- Pt2Cu3Zn4 [C2/m]: DFT-r2SCAN electrons per atom (filled shells, Pt 5d) 9.4, band centre from the Fermi level (filled shells, Pt 5d) -3.60 eV, electrons per atom (filled shells, Cu 3d) 9.8, band centre from the Fermi level (filled shells, Cu 3d) -3.11 eV, electrons per atom (filled shells, Zn 3d) 10, band centre from the Fermi level (filled shells, Zn 3d) -7.67 eV
- C7H7BrN2O [P21]: r²SCAN+rVV10 electrons per atom (filled shells, N 2p) 4.0, band centre from the valence band top (filled shells, N 2p) -5.73 eV, electrons per atom (filled shells, Br 4p) 5.0, band centre from the valence band top (filled shells, Br 4p) -2.45 eV
- tetragonal LaScGe [No. 139]: DFT-r2SCAN electrons per atom (filled shells, La 5d) 2.2, band centre from the Fermi level (filled shells, La 5d) -1.56 eV, electrons per atom (filled shells, La 4f) 0.1, band centre from the Fermi level (filled shells, La 4f) -1.24 eV, electrons per atom (filled shells, Sc 3d) 1.7, band centre from the Fermi level (filled shells, Sc 3d) -1.42 eV
- orthorhombic Sc2AgIn3 [No. 25]: DFT-r2SCAN electrons per atom (filled shells, In 5p) 2.4, band centre from the Fermi level (filled shells, In 5p) -2.97 eV
- orthorhombic YScGe2 [No. 26]: DFT-r2SCAN electrons per atom (filled shells, Y 4d) 2.3, band centre from the Fermi level (filled shells, Y 4d) -2.36 eV, electrons per atom (filled shells, Sc 3d) 1.8, band centre from the Fermi level (filled shells, Sc 3d) -1.62 eV, electrons per atom (filled shells, Ge 4s) 1.3, band centre from the Fermi level (filled shells, Ge 4s) -8.94 eV
- monoclinic LaHfZrN3 [No. 11]: DFT-r2SCAN electrons per atom (filled shells, Zr 4d) 2.3, band centre from the Fermi level (filled shells, Zr 4d) -3.60 eV, electrons per atom (filled shells, N 2p) 4.0, band centre from the Fermi level (filled shells, N 2p) -4.21 eV
- monoclinic Ba2In3Sn2 [No. 12]: DFT-r2SCAN electrons per atom (filled shells, Ba 5p) 6.0, band centre from the Fermi level (filled shells, Ba 5p) -13.98 eV, electrons per atom (filled shells, In 5s) 1.3, band centre from the Fermi level (filled shells, In 5s) -5.17 eV, electrons per atom (filled shells, In 5p) 2.2, band centre from the Fermi level (filled shells, In 5p) -2.64 eV
- rhombohedral CaTiSb(PO4)3 [No. 161]: DFT-r2SCAN electrons per atom (filled shells, P 3p) 1.0, band centre from the valence band top (filled shells, P 3p) -5.52 eV, electrons per atom (filled shells, O 2p) 5.0, band centre from the valence band top (filled shells, O 2p) -3.32 eV